Simulation summary

TaW₂GeSi₅ (space group #107), gap: HSE06, wavelength: 365, period: 100, width: 27, height: 150 by r2SCAN, with independent particles -> index of refraction of the film at 365 nm 4.05, film k at 365 nm 2.50
Bi2SnS4 (space group Pnma), gap: own, wavelength: 365, period: 100, width: 30, height: 150 by r2SCAN, with independent particles -> index of refraction of the film at 365 nm 3.74, film k at 365 nm 2.69
Ti₄CrTe₂ (space group #140), gap: HSE06, wavelength: 365, period: 100, width: 30, height: 150 by r2SCAN, with independent particles -> index of refraction of the film at 365 nm 2.87, film k at 365 nm 2.54